First-principles data

At the r²SCAN + spin-orbit coupling level, TiVPtZn (space group F-43m) shows a spin magnetization μ₀M of 0.60 T. At the r²SCAN + spin-orbit coupling level, tetragonal nickel palladium germanide (Ni15PdGe4) (space group P4/mmm) shows a spin magnetization μ₀M of 0.22 T. At the r²SCAN + spin-orbit coupling level, orthorhombic TiVSe2I2 (space group Imm2) shows a spin magnetization μ₀M of 0.22 T. At the r²SCAN + spin-orbit coupling level, cubic intermetallic Ti2VMo (space group F-43m) shows a spin magnetization μ₀M of 0.51 T. At the r²SCAN + spin-orbit coupling level, orthorhombic intermetallic Ni2Pt (space group Immm) shows a spin magnetization μ₀M of 0.63 T. According to r²SCAN + spin-orbit coupling, tetragonal yttrium cobalt gallium boride (YCo2Ga2B) (space group P4/mmm) has a spin magnetization μ₀M of 0.24 T. At the r²SCAN + spin-orbit coupling level, hexagonal scandium manganese phosphide (Sc6MnP2) (space group P-62m) shows a spin magnetization μ₀M of 0.10 T. At the r²SCAN + spin-orbit coupling level, tetragonal intermetallic TiMn4Al3 (space group P4/mmm) shows a spin magnetization μ₀M of 1.14 T. At the r²SCAN + spin-orbit coupling level, Na2Cu7O2(SeO3)4Cl4 (space group P-1) shows a spin magnetization μ₀M of 0.07 T. At the r²SCAN + spin-orbit coupling level, cubic Cu6FeGeS8 (space group F-43m) shows a spin magnetization μ₀M of 0.10 T. According to r²SCAN + spin-orbit coupling, Fe2Co5Ge (space group Pbam) has a spin magnetization μ₀M of 1.75 T. According to r²SCAN + spin-orbit coupling, Nb4FeRu5 (space group C2/m) has a spin magnetization μ₀M of 0.15 T.